Computed values

Crystal & Space group & Method & Result \\
\hline
cesium bisulfide & P2_1/m & HSE06 & unit cell volume (6 atoms) 190.9 Å³; volume per atom 31.81 Å³ \\
Ga2AlPd2Y & P-3m1 & r2SCAN+SOC & unit cell volume 106.4 Å³; number of atoms in the cell 6; volume per atom 17.74 Å³ \\
ordered Sn0.5Ge0.25Si0.25O2 & C2/m & LAK & unit cell volume (24 atoms) 249.9 Å³; volume per atom 10.41 Å³ \\
SrPb3 & Pm-3m & PBEsol & unit-cell volume 120.5 Å³; number of atoms in the cell 4; volume per atom 30.13 Å³ \\
Be5HgCdS7 & R3m & PBEsol & unit-cell volume (hexagonal axes, Z = 3) 706.8 Å³ \\
InAlP2 & P1 & r2SCANh & volume of the conventional unit cell 274.0 Å³; number of formula units Z 3; volume per atom 22.83 Å³ \\
cadmium germanium diphosphide chalcopyrite & - & r2SCAN & unit cell volume 359.5 Å³; number of formula units Z 4 \\
Ga3Ir2Ti3 & P-62m & HSE06 & cell volume V 125.3 Å³; number of formula units Z 1 \\
ZrTiAs2 & P-6m2 & r2SCAN & conventional cell volume (8 atoms) 151.0 Å³; volume per atom 18.87 Å³ \\
Cu2AgCo9 & P-1 & EAM (force field) & unit-cell volume 284.2 Å³; number of atoms in the cell 24 \\
Al3Co3MoTi & P-4m2 & r2SCAN & cell volume (8 atoms) 102.9 Å³ \\
ordered Sn0.25Ge0.25Si0.5O2 & Immm & PET-OMAD-S (machine-learned potential) & volume of the unit cell 223.0 Å³; number of atoms in the cell 24 \\
SnCSi6 & P-42m & r2SCAN & unit cell volume 149.4 Å³; number of formula units Z 1 \\
Sc2LuLa3O9 & P3m1 & MACE-MPA-0 (machine-learned potential) & unit-cell volume 212.4 Å³; number of formula units Z 1; volume per atom 14.16 Å³ \\
thallium monoiodide & Fm-3m & r2SCAN+rVV10 & volume of the unit cell 338.3 Å³; number of formula units Z 4 \\
NaBr2F & P4/mmm & LDA & unit cell volume 87.30 Å³; number of formula units Z 1 \\
InGaSSe & P-6m2 & PET-OMat-S+D3(BJ) (machine-learned potential) & conventional cell volume 202.2 Å³; number of formula units Z 2 \\
Ag2HgSnS3Se & Cm & HSE06 & cell volume 411.0 Å³; number of atoms in the cell 16 \\
IrCo5 & Cmmm & PBEsol & cell volume (12 atoms) 132.4 Å³ \\
Ba2NiFe2O6 & Cmce & PBE+U & unit cell volume (44 atoms) 678.9 Å³ \\
SnHg2Se4 & I-4 & r2SCAN+rVV10 & volume of the conventional unit cell 393.7 Å³; number of formula units Z 2 \\
PtMgLiSb & F-43m & r2SCAN+rVV10 & unit cell volume 269.3 Å³; number of atoms in the cell 16 \\
Al2ScCON & R3m & r2SCAN & cell volume V (hexagonal axes) 200.9 Å³; number of formula units Z 3; volume per atom 11.16 Å³ \\
IrRu3 & Pmm2 & PBEsol & unit cell volume 53.93 Å³; number of formula units Z 1 \\